- monoclinic MnSbTe (P21/c, #14): r2SCAN+rVV10 g(E_F) 0.25 per eV per atom
- monoclinic Zn3Mn2Cr4N3 (C2/c, #15): r²SCAN g(E_F) 0.29 per eV per atom
- tetragonal Ni14MnCr (P4/mmm, #123): r²SCAN g(E_F) 1.28 per eV per atom
- monoclinic MgSc3N (Pm, #6): r²SCAN g(E_F) 0.65 per eV per atom
- monoclinic Sn5Ni2Sc4 (P2/m, #10): r²SCAN g(E_F) 0.50 per eV per atom
- orthorhombic AlMnV2 (Immm, #71): r²SCAN g(E_F) 0.85 per eV per atom
- CaLaZnSi3 (Fmmm): r²SCAN g(E_F) 0.32 per eV per atom
- cubic Rh6La2B (Fm-3m, #225): r²SCAN g(E_F) 0.81 per eV per atom
- cubic Zn4LaCa (F-43m, #216): r²SCAN g(E_F) 0.43 per eV per atom
- FeSi-type CoSi: r²SCAN g(E_F) 0.14 per eV per atom
- trigonal Al12Cu7Sr2 (P-3, #147): r²SCAN g(E_F) 0.30 per eV per atom
- tetragonal Al8Mn4Tm (I4/mmm, #139): r²SCAN g(E_F) 0.28 per eV per atom